Simulation summary

| formula | symmetry | case | functional | result | experimental value |
|---|---|---|---|---|---|
| ZnTl2I4 | I-42m | - | DFT-HSE06 | calculated energy gap 2.01 eV | - |
| FeReF6 | P-1 | - | r2SCAN+U | mean atomic volume 13.3 A^3/atom | - |
| SrMgSn2O6 | R3 | - | DFT-HSE06 | calculated lowest direct bandgap 4.41 eV; crystallographic density Dx 5.83 g/cc; energy relative to competing phases 61 meV per atom | - |
| AlB2N3 | I-4m2 | -1.6% (001) biaxial strain | DFT-PBEsol | bulk modulus 329 GPa | - |
| ZrSeS2 | Pm | - | r2SCAN+rVV10 | magnetic moment per atom 0.00 μ_B/atom | - |
| MnP-type tungsten phosphide | Pnma | - | PET-OMAD | (∂P/∂T)_V at 300 K (MLIP) 2.94 MPa/K | - |
| Cu14Ni3La2 | R-3m | - | DFT-r2SCAN | mean atomic volume 13.7 A^3/atom | - |
| SiGe2 | C2221 | - | DFT-PBEsol | calculated energy gap 0.72 eV | - |
| rock-salt BaSe | Fm-3m | at 2 GPa | HSE06@PBE | calculated minimum vertical band gap 2.822 eV | BaSe (NaCl type, Fm-3m) at ambient pressure: smallest direct gap 3.66 eV (single crystal, 2 K, direct gap at X point) |
| Sn2SrAs2 | R-3m | temperature: 600, doping: 20 | r2SCAN with spin-orbit coupling | electron m*_cond at n = 10²⁰ cm⁻³ and 600 K 0.30 mₑ; maximum n-type power factor at 600 K (τ = 10 fs) 55.3 μW/(cm K²); maximum n-type power factor along the best axis at 600 K (τ = 10 fs) 72.5 μW/(cm K²); conductivity effective mass at a hole concentration of 10²⁰ cm⁻³ and 600 K 0.35 mₑ; maximum p-type power factor at 600 K (τ = 10 fs) 14.4 μW/(cm K²); best-axis power factor S²σ at optimal hole doping at 600 K for a relaxation time of 10 fs 17.4 μW/(cm K²) | - |
| SnAuCs2 | I-42m | spin-unpolarized | DFT-r2SCAN | calculated lowest direct bandgap 0.84 eV | - |
| Rb2NaCrF5 | P4/mmm | - | DFT-r2SCAN | magnetic moment per atom 0.00 μ_B/atom | - |